formula & symmetry & expt. & theory & remark & formation energy [eV per atom] \\
\hline
D019 Co$_{3}$Pt & P6$_{3}$/mmc & - & r2SCAN & - & -0.12 \\
Cs$_{2}$Pd$_{3}$Se$_{4}$ & Fmmm & - & AM05 & - & -0.74 \\
ErNb6Sn5 & R-3m & - & r2SCAN & - & -0.36 \\
LaAgZnAs2 & P3m1 & - & r2SCAN & - & -0.81 \\
Bi$_{2}$GeTe$_{4}$ & R$\bar{3}$m & formation enthalpy -149.8 kJ/mol, or -0.2218 eV/atom (298 K, EMF) & optB88-vdW & doubtful: it includes the strain energy of another functional's geometry & -0.19 \\
RbK2Br3 & P-3m1 & - & r2SCAN & - & -2.08 \\
Al$_{8}$IrRh$_{2}$ & Cm & - & r2SCAN & - & -0.66 \\
Se$_{4}$Tl$_{2}$Zn & I$\bar{4}$2m & - & r2SCAN & - & -0.42 \\